Simulation summary

crystal  symmetry  system  method  remark  result
NbNi  Pmma  -1.2% uniaxial strain along [001]  TM  -  N(E) within ~0.2 eV of E_F 1.122 states/eV per atom; average Fermi velocity 2.938 10⁵ m/s
TaWSe3S  Pm  -  DFT (LDA)  -  N(E) within ~0.2 eV of E_F 0.512 states/eV per atom
ZrPd2Ag  P4/mmm  (110) surface, 9.7 Å film  DFT-HSE06  -  N(E) within ~0.2 eV of E_F 0.318 states/eV per atom
Nb3Si2  P4/mbm  (101) surface, 9.3 Å film  DFT-r2SCAN  -  N(E) within ~0.2 eV of E_F 0.565 states/eV per atom
tungsten monoboride  I4₁/amd  on the lattice of MnB  AM05  -  N(E) within ~0.2 eV of E_F 0.230 states/eV per atom
Mn₂C  I4/mcm  -  DFT-r2SCAN  doubtful  N(E) within ~0.2 eV of E_F 0.560 states/eV per atom
A15 V3Au  Pm-3n  -  BLYP  -  N(E) within ~0.2 eV of E_F 1.784 states/eV per atom
Fe5NiGa2  I4/mmm  -1% biaxial strain in the (100) plane  DFT-r2SCAN  -  N(E) within ~0.2 eV of E_F 0.540 states/eV per atom; spin polarization near the Fermi level -57.20 %; largest local spin magnetic moment μ_spin 2.672 μ_B; E_strain 2.715 meV atom⁻¹; mean in-plane stress σ_∥ (positive = tensile) -3.863 GPa
Ba₂AuIn₃  Cm  -  DFT-r2SCAN  -  N(E) within ~0.2 eV of E_F 0.632 states/eV per atom
Na₂Zn₂GeSn  P-6m2  on the lattice of Sr2Zn2GeSn  DFT-HSE06  -  N(E) within ~0.2 eV of E_F 0.431 states/eV per atom; single-crystal elastic constant C11 61.79 GPa; single-crystal elastic constant C12 22.85 GPa; single-crystal elastic constant C13 13.22 GPa; single-crystal elastic constant C33 -0.14 GPa; single-crystal elastic constant C44 4.27 GPa
Nb₂Mo₂CN₃  P3m1  at 3 GPa  revTPSS  -  N(E) within ~0.2 eV of E_F 0.371 states/eV per atom
TiWS3Se  R3m  -  rVV10  -  N(E) within ~0.2 eV of E_F 0.427 states/eV per atom
Co₂NiPd  P2₁/m  -  DFT-PBEsol  -  N(E) within ~0.2 eV of E_F 1.111 states/eV per atom; spin polarization near the Fermi level -73.84 %; Hill shear modulus 96.96 GPa; Young's modulus E in the Hill approximation 253.5 GPa; largest local spin magnetic moment μ_spin 1.790 μ_B; Poisson's ratio from the Hill-averaged bulk and shear moduli 0.307
B1 yttrium monotelluride  -  -  SOGGA11  -  N(E) within ~0.2 eV of E_F 0.567 states/eV per atom; average Fermi velocity 8.122 10⁵ m/s
La₂MnCoSi₆  Amm2  -2.25% biaxial strain in the (001) plane  DFT-HSE06  -  N(E) within ~0.2 eV of E_F 0.272 states/eV per atom; E_strain 12.73 meV atom⁻¹; mean in-plane stress σ_∥ (positive = tensile) -5.492 GPa
copper monosulfide  F-43m  -  OFR2  -  N(E) within ~0.2 eV of E_F 0.817 states/eV per atom; average Fermi velocity 4.920 10⁵ m/s
Sr₂NiCuP₂(11-20) surface  P-6m2  5.9 Å film  DFT-PBEsol  -  N(E) within ~0.2 eV of E_F 0.700 states/eV per atom
SrFeF₆  R-3  -  PBEsol+U  doubtful: the average over energy may be far from the value at the Fermi level itself, and can even change the other way  N(E) within ~0.2 eV of E_F 0.638 states/eV per atom
W₂CoPt₂Si₄  P3m1  -  SOGGA11  -  N(E) within ~0.2 eV of E_F 0.502 states/eV per atom
Zr₃Ru₂Pt  P4/mmm  +3% biaxial strain in the (001) plane, other dimensions held  DFT (LDA)  -  N(E) within ~0.2 eV of E_F 0.788 states/eV per atom
CaAu₂AgZn₂  P-3m1  -  DFT-PBEsol  -  N(E) within ~0.2 eV of E_F 0.333 states/eV per atom; Hill shear modulus 29.14 GPa; Young's modulus E in the Hill approximation 77.48 GPa; single-crystal elastic constant C11 156.1 GPa; single-crystal elastic constant C12 90.39 GPa; single-crystal elastic constant C13 53.17 GPa
Co₂NiSn₂  R3m  -  DFT-PBEsol  -  N(E) within ~0.2 eV of E_F 0.723 states/eV per atom; single-crystal elastic constant C11 269.7 GPa; single-crystal elastic constant C12 130.5 GPa; single-crystal elastic constant C13 108.6 GPa; single-crystal elastic constant C33 183.1 GPa; single-crystal elastic constant C44 31.52 GPa
Ag₂Sn₃  P-3m1  -  AM05  -  N(E) within ~0.2 eV of E_F 0.429 states/eV per atom
Rh₈Ge  I4/mmm  +3% biaxial strain in the (110) plane  DFT-HSE06  -  N(E) within ~0.2 eV of E_F 0.935 states/eV per atom
Ca2Au3Ga  R-3m  -  DFT (LDA)  -  N(E) within ~0.2 eV of E_F 0.487 states/eV per atom
PtCuSb2  P-3m1  on the lattice of NiCuSb2  DFT-PBEsol  -  N(E) within ~0.2 eV of E_F 0.333 states/eV per atom
Ti₄N₃  Cmmm  -  DFT-PBEsol  -  N(E) within ~0.2 eV of E_F 0.504 states/eV per atom; Hill shear modulus 129.2 GPa; Young's modulus E in the Hill approximation 328.8 GPa; Poisson's ratio from the Hill-averaged bulk and shear moduli 0.273; v_L (polycrystal) 8.858 km/s; speed of sound (shear waves, polycrystal) 4.952 km/s
tin monoselenide  Fmm2  at 1 GPa  rev-vdW-DF2  -  N(E) within ~0.2 eV of E_F 0.130 states/eV per atom
Ni3In  P63/mmc  -  BLYP  -  N(E) within ~0.2 eV of E_F 1.080 states/eV per atom; spin polarization near the Fermi level -43.28 %; largest local spin magnetic moment μ_spin 0.174 μ_B
Ti₃MoN₄  R-3m  +3% biaxial strain in the (0001) plane, other dimensions held  r²SCAN-L  -  N(E) within ~0.2 eV of E_F 0.539 states/eV per atom
SrIr₂In₂  I4/mmm  -  DFT-HSE06  -  N(E) within ~0.2 eV of E_F 0.354 states/eV per atom; Hill shear modulus 37.46 GPa; Young's modulus E in the Hill approximation 100.7 GPa; single-crystal elastic constant C11 160.5 GPa; single-crystal elastic constant C12 55.74 GPa; single-crystal elastic constant C13 92.07 GPa
LaCoSn₅  P4/mmm  -  SCAN+rVV10  -  N(E) within ~0.2 eV of E_F 0.540 states/eV per atom